Simulation summary

compound; space group; theory; electronic specific-heat coefficient γ [mJ/(mol K²)]
trigonal LaZrPd2Sb2; P-3m1, no. 164; PBEsol+DMFT; 6.288